Calculated properties

| crystal | space group | system | functional | remark | result |
|---|---|---|---|---|---|
| PbCdSnTe3 | P3m1, trigonal | - | r²SCAN | - | lowest ω_opt(Γ) (< 0 if imaginary) 29.32 cm⁻¹ |
| TlEuS2 | R-3m, rhombohedral | - | r2SCAN+rVV10 | - | average Tl Bader charge 0.62 e; average Eu Bader charge 1.72 e; average S Bader charge -1.17 e |
| D03 FeCo3 | - | - | r²SCAN | - | Fe 3d orbital occupancy per atom 6.7; DOS-weighted average of E − EF over occupied Fe 3d states -3.23 eV; Co 3d orbital occupancy per atom 7.7; DOS-weighted average of E − EF over occupied Co 3d states -3.21 eV |
| I-copper tungsten selenide | - | CB electrons | r2SCAN + SOC | The undoped crystal's own electrons and holes change the coefficient by 10 μV/K or more up to 10¹⁸ per cm³ at 900 K, and the second set's often at heavier doping and lower temperature too. Those values hang on the gap, and on giving electrons and holes the same relaxation time. r2SCAN usually makes a gap too narrow. HSE06 gives these bands a gap of 1.89 eV | Seebeck coefficient S at T = 600 K and doping concentration 1e+18 cm⁻³ -773 μV K⁻¹; Seebeck coefficient S at T = 600 K and doping concentration 1e+19 cm⁻³ -575 μV K⁻¹; Seebeck coefficient S at T = 600 K and doping concentration 1e+20 cm⁻³ -378 μV K⁻¹; Seebeck coefficient S at T = 600 K and doping concentration 1e+21 cm⁻³ -194 μV K⁻¹ |
| ZrBeHg | Cmcm | - | r²SCAN | - | Fermi-level density of states 0.37 per eV per atom |
| Ag3Sb | Pmm2 | - | r²SCAN | metallic, and in good metals electrons carry most of the heat | electronic thermal conductivity at 300 K from the Wiedemann–Franz law (PBEsol+SOC) 40 W m⁻¹ K⁻¹; bulk modulus divided by modulus of rigidity 4.98; longitudinal speed of sound 3.31 km/s; sound velocity vT (shear mode) 1.32 km/s; average sound speed v_avg 1.49 km/s; Debye temperature 164 K; minimum phonon thermal conductivity 0.45 W m⁻¹ K⁻¹ |
| Ta2CrFe | Cmcm | - | r²SCAN | - | magnitude of the spin contribution to the iron magnetic moment in the presence of SOC 1.64 μ_B; net spin magnetic moment including spin–orbit interaction 1.19 μB per formula unit |
| RuGeSi | P4/nmm | (001) surface, 5.4 Å film | PBEsol+DMFT | - | largest paramagnetic-state d-shell local moment at long times 0.062 μ_B; largest instantaneous d-shell magnetic moment 1.417 μ_B; quasiparticle mass renormalization 1.060 |